Simulation summary

Task: estimate the DFT (r2SCAN) result for MgAgAs-type ErAuSn.
Answer: mean Bader charge (Er) 1.69 e, mean Bader charge (Au) -1.55 e and mean Bader charge (Sn) -0.14 e

Task: estimate the DFT (r2SCAN) result for ordered LiTa$_{0.125}$Nb$_{0.875}$O$_{3}$ (R3, #146).
Answer: mean Bader charge (Li) 0.91 e, mean Bader charge (Ta) 3.02 e, mean Bader charge (Nb) 2.88 e and mean Bader charge (O) -1.27 e

Task: estimate the DFT (r2SCAN) result for SrSnN (P4/nmm, #129).
Answer: mean Bader charge (Sr) 1.47 e, mean Bader charge (Sn) 0.26 e and mean Bader charge (N) -1.73 e

Task: estimate the DFT (r2SCAN) result for La$_{6}$Ag$_{5}$In (Cmmm, #65).
Answer: mean Bader charge (La) 1.30 e, mean Bader charge (Ag) -1.30 e and mean Bader charge (In) -1.26 e

Task: estimate the DFT (r2SCAN) result for Hg$_{4}$SiS$_{6}$ (Cc, #9).
Answer: mean Bader charge (Hg) 0.63 e, mean Bader charge (Si) 2.70 e and mean Bader charge (S) -0.87 e

Task: estimate the DFT (r2SCAN) result for Ti$_{4}$Mn$_{3}$Pt (Pmmm, #47).
Answer: mean Bader charge (Ti) 1.25 e, mean Bader charge (Mn) -1.02 e and mean Bader charge (Pt) -1.95 e

Q: What does DFT (r2SCAN) give for GdVOSe$_{2}$ (C2/m, #12)?
A: The mean Bader charge (Gd) is 2.02 e, the mean Bader charge (V) is 1.49 e, the mean Bader charge (O) is -1.35 e and the mean Bader charge (Se) is -1.09 e.

Q: What does DFT (r2SCAN) give for Hf$_{2}$ZrCo (Pnma, #62)?
A: The mean Bader charge (Hf) is 0.62 e, the mean Bader charge (Zr) is 0.95 e and the mean Bader charge (Co) is -2.18 e.

Q: What does DFT (r2SCAN) give for La$_{14}$YSc (P4/mmm, #123)?
A: The mean Bader charge (La) is -0.01 e, the mean Bader charge (Y) is 0.21 e and the mean Bader charge (Sc) is -0.03 e.

Q: What does DFT (r2SCAN) give for La$_{4}$YC$_{10}$ (Fmmm, #69)?
A: The mean Bader charge (La) is 1.84 e, the mean Bader charge (Y) is 2.00 e and the mean Bader charge (C) is -0.93 e.

Task: estimate the r²SCAN+rVV10 result for Cs$_{6}$AgI$_{5}$ (C2/m, #12).
Answer: mean Bader charge (Cs) 0.80 e, mean Bader charge (Ag) -0.72 e and mean Bader charge (I) -0.82 e

Task: estimate the DFT (r2SCAN) result for TaCo5Ga4 (P4/mmm).
Answer: mean Bader charge (Ta) 0.96 e, mean Bader charge (Co) -0.41 e and mean Bader charge (Ga) 0.28 e

Task: estimate the DFT (r2SCAN) result for Zr$_{2}$Ni$_{3}$P$_{3}$ (Pnma, #62).
Answer: mean Bader charge (Zr) 1.74 e, mean Bader charge (Ni) -0.06 e and mean Bader charge (P) -1.10 e

Task: estimate the DFT (r2SCAN) result for CaMg$_{2}$Zn$_{2}$Sn$_{2}$ (R$\bar{3}$m, #166).
Answer: mean Bader charge (Ca) 1.38 e, mean Bader charge (Mg) 1.53 e, mean Bader charge (Zn) -0.66 e and mean Bader charge (Sn) -1.56 e

Task: estimate the DFT (r2SCAN) result for Ba$_{2}$Au$_{3}$In$_{4}$Ge (P$\bar{4}$m2, #115).
Answer: mean Bader charge (Ba) 1.31 e, mean Bader charge (Au) -1.11 e, mean Bader charge (In) 0.32 e and mean Bader charge (Ge) -0.57 e

Task: estimate the DFT (r2SCAN) result for ScCuIn (P$\bar{6}$2m, #189).
Answer: mean Bader charge (Sc) 1.52 e, mean Bader charge (Cu) -1.06 e and mean Bader charge (In) -0.46 e